Computed values

With r²SCAN+rVV10, we obtain for KCu2VS4 [Ama2, #40] a unit cell volume (Z = 4) of 685.1 Å³.
Calculations on MoTi3N4 [Pmmm, #47] with GGA-PBEsol yield a unit cell volume (8 atoms) of 75.33 Å³ and a volume per atom of 9.416 Å³.
With HSEsol, we obtain for Ba2ZnAs2 [Ibam, #72] a unit cell volume (20 atoms) of 594.8 Å³.
With DFT-LDA, we obtain for B20 cobalt monosilicide a unit cell volume (8 atoms) of 82.18 Å³.
Calculations on PtNi2 [P2/m] with MEAM (force field) yield a conventional cell volume of 74.42 Å³, a number of formula units Z of 2 and a volume per atom of 12.40 Å³.
Calculations on γ-InSe [R3m] with PBE+D3(BJ) yield a unit-cell volume (hexagonal axes) of 352.5 Å³ and a number of atoms in the cell of 12.
Calculations on LaNi2BP2 [I4/mmm, #139] with r²SCAN yield a unit cell volume of 176.9 Å³ and a number of atoms in the cell of 12.
With rVV10, we obtain for GeGa2Sb2Te7 [P3m1] a unit cell volume (Z = 1) of 369.3 Å³.
With GGA-PBE, we obtain for PtNiGe2 [Pmn2_1, #31] a cell volume V of 123.5 Å³, a number of atoms in the cell of 8 and a volume per atom of 15.43 Å³.
With r²SCAN-L, we obtain for Sc2NiSb [Amm2, #38] a conventional cell volume (8 atoms) of 160.9 Å³.
With GGA-PBEsol, we obtain for Sr2ZrPbO6 [P2_1/c, #14] a conventional cell volume of 281.5 Å³ and a number of atoms in the cell of 20.
With r²SCAN, we obtain for TaNb4N5 [P-6m2] a cell volume V of 108.5 Å³ and a number of formula units Z of 1.
Calculations on Ti4C3N [Pm-3m, #221] with GGA-PBEsol yield a volume of the conventional unit cell (8 atoms) of 78.14 Å³.
With r²SCAN+rVV10, we obtain for K3AsSe4 [R3c, #161] a unit cell volume (hexagonal axes, 48 atoms) of 1464 Å³.
With GGA-PBEsol, we obtain for B3NP2 [P3m1] a unit-cell volume of 58.24 Å³ and a number of atoms in the cell of 6.
Calculations on Sc3BiAs4O16 [P2, #3] with r²SCAN yield a unit-cell volume of 271.4 Å³ and a number of formula units Z of 1.